DFT results

compound & symmetry & case & functional & result \\
\hline
manganese telluride (Mn$_{2}$Te$_{3}$) & P2$_{1}$/m & - & DFT (r2SCAN) & modulus of the Te atomic spin moment with SO coupling 0.13 μ_B; net spin magnetisation including spin-orbit coupling 8.05 μB per formula unit \\
barium magnesium germanide (BaMg$_{2}$Ge$_{2}$) & I4/mmm & neutral vacancy on the germanium sublattice, Ge-rich & DFT (r2SCAN) & unrelaxed defect formation energy 1.77 eV \\
nickel nitride (Ni$_{8}$N) & Fm-3m & (1 1 1) slab, 12.3 Å film & hybrid DFT (HSE06) & computed band-gap energy 0.0 eV \\
Mg4MnO5 & C2/m & at 300 K & r2SCAN+U & phonon thermal conductivity (κ$_{ph}$) 17 W m⁻¹ K⁻¹; κ$_{L}$ (isotopically pure) 18 W m⁻¹ K⁻¹; lattice thermal conductivity at a crystallite size of 100 nm 10 W m⁻¹ K⁻¹; lattice thermal diffusivity (D$_{lat}$) 5.1 mm²/s; isochoric volumetric heat capacity 3.29 MJ/(m³ K); heat-capacity-weighted phonon–phonon linewidth in per cent of frequency 1.2 \\
NaAgHgSiTe4 & I-4 & - & HISS & lowest zone-center optical phonon frequency (negative if imaginary) 19.60 1/cm \\
intermetallic BaZn$_{5}$ & P6/mmm & - & DFT (r2SCAN) & V$_{zz}$ at the Ba nucleus 2.84 ×10²¹ V/m²; barium electric field gradient (EFG) asymmetry parameter 0.00; Ba NQCC (absolute value) 16.2 MHz; highest nuclear quadrupole resonance frequency of barium 8.11 MHz \\
Sr3Pt3Zn & Cmcm & - & DFT (r2SCAN) & atomic volume 24 Å³ per atom \\
lithium magnesium ruthenium oxide (Li$_{2}$MgRuO$_{4}$) & P2/m & - & DFT (r2SCAN) & electron effective mass 3.60 m₀ \\
potassium indium chloride (KIn$_{3}$Cl$_{6}$) & P2$_{1}$/c & - & r2SCAN+rVV10 shifted to the HSE06 gap & principal refractive index at 589 nm (43° from a) 1.99; refractive index at 589 nm at 14° to the c axis 2.00; n$_{b}$(589 nm) 2.02 \\
potassium zirconium hydride (K$_{2}$ZrH$_{6}$) & Ama2 & - & DFT (r2SCAN) & mean net atomic charge of K from Bader analysis 0.80 e; mean net atomic charge of Zr from Bader analysis 2.04 e; mean net atomic charge of H from Bader analysis -0.61 e \\
Ca3NiGa3Ge2 & P-62m & - & DFT (r2SCAN) & Ni–Ga nearest-neighbor distance 2.66 Å; Ga–Ge nearest-neighbor distance 2.74 Å; Ca–Ni nearest-neighbor distance 2.86 Å \\
Cu2 Gd1 O2 Se2 Y1 & P4mm & - & hybrid DFT (HSE06) & computed min. direct gap 2.44 eV \\